Calculated properties

According to r2SCAN+rVV10, monoclinic AuRuTe$_4$ in P2/m has an interband ε2 (0.5 eV) of 35, an interband ε2 (0.75 eV) of 23, an interband ε2 (1 eV) of 24, an interband ε2 (1.25 eV) of 25, an interband ε2 (1.5 eV) of 25 and an interband ε2 (2 eV) of 19.